DFT results

Compound	Space group	Case	Theory	Remark	Result
In₃Pt₂NiSc₃	P6̄2m	-	r²SCAN	-	electrical resistivity along the a axis at room temperature 64 μΩ cm; c-axis resistivity at room temperature 21 μΩ cm
Sn₂ZnZr₆	P6̄2m	-	r²SCAN	-	Zr 4d PDOS at EF (states/eV/Zr atom) 1.20; Zn 3d PDOS at EF (states/eV/Zn atom) 0.053; Sn 5s PDOS at EF (states/eV/Sn atom) 0.015; Sn 5p PDOS at EF (states/eV/Sn atom) 0.17
Al₂Co₃Y	P6/mmm	-	r²SCAN	-	g(EF) 0.53 per eV per atom
InAgAu₂	P4/mmm	-	SCAN+rVV10	-	mean density of states in a window of roughly ±0.2 eV centred on EF 0.255 states/eV per atom; average Fermi velocity 12.52 10⁵ m/s
titanium trisulfide monolayer in contact with tin(101)	-	-	r2SCAN+rVV10 with HSE06 band edges	this method failed a lab check: a barrier's change between two contacts, against spectra	Ec − EF at the interface 0.225 eV; EF − Ev at the interface 0.891 eV
ZrHfO₄	Pc	yttrium-on-hafnium substitution neighboring a titanium-on-hafnium substitution (Y_Hf–Ti_Hf), an ordered alloy	HSE06	the host may rearrange around Ti_Hf–Y_Hf(+1)	trap level Et − Ev (+/0) 0.60 eV; donor ionization energy (+/0) 4.99 eV
OsLa₄Si₅O₁₈	P1	-	r²SCAN	-	ρ 4.72 g/cm3; decomposition energy ΔEd (compound minus competing phases) 143 meV atom⁻¹; cohesion energy 6.55 eV atom⁻¹
antiperovskite ZnNi₃C	-	-	HSE06	-	lowest optical phonon frequency at Γ (imaginary shown as negative) 150.0 1/cm
Pt2MnIn	Pmmn	-	r²SCAN	-	Drude plasma frequency 4.73 eV; vF,rms 7.52 ×10⁵ m/s; ρ0 × λ 17.2 ×10⁻¹⁶ Ω m²; minimum unscreened plasma frequency 3.08 eV; maximum plasma frequency 5.45 eV; best-axis ρλ 13.3 ×10⁻¹⁶ Ω m²
PtLi₂P	R3m	-	r²SCAN	-	unscreened free-carrier plasma energy ħω_p 5.90 eV; lowest unscreened intraband plasma energy over electric-field directions 1.37 eV; ħω of the lowest plasmon 17.89 eV; interband absorption edge 0.80 eV; plasmonic FOM (−Re ε/Im ε) at 633 nm 0.79; solar absorptance of an opaque sample 47 %
RuTlF₅	C2/c	-	r²SCAN	-	Ru-site μ_spin magnitude (incl. SOC) 1.14 μ_B
M-type hexaferrite Fe₁₂BaO₁₉	-	-	LDA	-	calculated energy band gap 0.00 eV